DFT results

crystal & space group & functional & remark & theoretical band gap [eV] & measured \\
\hline
ZnC2O4 & P21/c & DFT (r2SCAN) & - & 3.73 & - \\
GaSe & I4/mcm & PBE0 & doubtful & 1.24 & GaSe (hexagonal): band gap 2.03 eV (298 K) \\
half-Heusler CoTiSb & F$\bar{4}$3m & hybrid DFT (HSE06) & - & 1.41 & - \\
Au$_{2}$Th & P6/mmm & r²SCAN+rVV10 & - & 0.00 & - \\